Calculated properties

Q: What does rVV10 give for HfSnSe3Te (P3m1)?
A: The volume of the unit cell is 167.4 Å³ and the number of formula units Z is 1.

Q: What does r²SCAN+D3(BJ) give for ZrS2 (zirconium disulphide) (R-3m)?
A: The volume of the conventional unit cell (hexagonal axes, 9 atoms) is 209.4 Å³.